Simulation summary

Q: What does r2SCAN give for Na3V5O14 (P31m)?
A: The hole mass (in the ab plane) is 8.9 m_e and the hole mass (along c) is 19 m_e.

Q: What does r2SCAN give for Al3Sc2In2N7 (I4/mmm) (under biaxial strain of +0.75% in the (001) plane)?
A: The strain normal to the (001) plane is -0.589 %.

Q: What does r²SCAN+SOC give for the (11-20) surface of BaLaPd2Sb2 (P-3m1) (4.6 Å film)?
A: The computed band gap is 0.00 eV.

Task: estimate the HSE06 result for Cs2AmNb2O7 (Cmcm).
Answer: computed band gap 0.00 eV

Q: What does r2SCAN give for DyPtGa (Pnma)?
A: The volume is 19.3 Å³ per atom.

Q: What does r2SCAN give for NiMn2N2 (C2/m)?
A: The energy of formation is -0.29 eV per atom.

Task: estimate the r2SCAN result for Ni5PdS8 (F-43m).
Answer: interband ε2 (3 eV) 11 and interband ε2 (5 eV) 4.0

Q: What does r²SCAN+rVV10 give for Fr2Li2P2S6 (C2/m)?
A: The field gradient Vzz (Fr) is 16.7 ×10²¹ V/m², the field gradient's asymmetry (Fr) is 0.22, the field gradient Vzz (Li) is 0.181 ×10²¹ V/m², the field gradient's asymmetry (Li) is 0.89, the quadrupole coupling size (Li) is 0.175 MHz and the highest NQR line (Li) is 0.098 MHz.

Task: estimate the r²SCAN with HSE06 band edges result for a vacancy on the Cr sublattice (VCr) in scheelite-type strontium chromate(VI).
Answer: transition level above valence band (+3/+2) 0.61 eV, transition level below conduction band (+3/+2) 3.24 eV, transition level above valence band (+2/+1) 1.06 eV, transition level below conduction band (+2/+1) 2.79 eV, transition level above valence band (+1/0) 3.04 eV and transition level below conduction band (+1/0) 0.81 eV

Task: estimate the HSE06 result for PbMgFe2O6 (R3).
Answer: computed band gap 2.46 eV

Task: estimate the r2SCAN result for a dilute Bi solute in Heusler Co2MnGa (Fm-3m) (remark: it replaces Ga; with a chemical potential of -0.43 eV for the replaced atom).
Answer: heat of solution from its element 1.61 eV

Q: What does HSE06 give for CsBaHgF6 (Imma)?
A: The sizes of the largest moments within atomic spheres (Hg) is 0.35 μB and the sizes of the largest moments within atomic spheres (F) is 0.17 μB.